Simulation summary

r²SCAN predicts that HfZrSi (space group Fmmm) has a stiffness coefficient c11 of 270 GPa, a stiffness coefficient c12 of 78.3 GPa, a stiffness coefficient c13 of 77.2 GPa, a stiffness coefficient c22 of 250 GPa, a stiffness coefficient c23 of 78.3 GPa and a stiffness coefficient c33 of 270 GPa.
r²SCAN predicts that Ba4GaNbO8 (space group P21/c) has a Bader partial charge averaged over Ba sites of 1.57 e, a Bader partial charge averaged over Ga sites of 1.83 e, a Bader partial charge averaged over Nb sites of 2.79 e and a Bader partial charge averaged over O sites of -1.36 e.
DD-RSH-CAM predicts that a missing oxygen atom in BaAl4O7 (space group Pnma) (Wyckoff position 8d at (0.11, 0.61, 0.65)) (remark: further charges may be stable) has a charge-state transition level (2+/0) referenced to the VBM of 5.65 eV and a charge-state transition level (2+/0) under the CBM of 2.71 eV.
r²SCAN gives zeta′-Au5Sn (+0.75% [0001] uniaxial strain) a frequency of the lowest Γ-point optical mode (negative values denote imaginary frequencies) of 32.28 cm⁻¹.
r²SCAN shifted to the HSE06 gap+SOC gives Cd4ZnTe5 (space group R3m) a calculated absorption edge offset above Eg of 0.16 eV, a direct-transition absorption onset at α = 10 × 10⁴ cm⁻¹ of 2.83 eV, an α_dir(589 nm) of 3.9 per μm and an ideal PCE at 0.5 μm absorber thickness (direct transitions only) of 28.6 %.
PBEsol gives Sr2Cu2Cr2TeS5 (space group Pm) (remark: doubtful: the gap is so narrow that the bands may be crossed or inverted) a calculated VBM–CBM gap of 0.13 eV.
r²SCAN predicts that La2YZn2Ga2 (space group R-3m) has an unscreened free-electron (Drude) plasma energy of 2.93 eV, a minimum unscreened ħω_p over polarizations of 2.28 eV, an energy of the lowest plasmon mode of 12.51 eV, a localized surface plasmon resonance quality factor −ε1/ε2 at 633 nm of 0.32, an absorptance averaged over the solar spectrum in the opaque limit of 38 % and a visible light transmittance of a 10 nm film of 19 %.
OFR2 gives FePd (space group I41/amd) a DOS within ~0.2 eV of EF of 0.927 states/eV per atom, an average electron speed at the Fermi level of 3.072 10⁵ m/s, a spin polarization around the Fermi energy of -71.34 % and a highest spin moment of any atom of 2.989 Bohr magnetons. Measurements on FePd (P4/mmm) find an ordered moment of 2.9 μB (for Fe, neutron diffraction).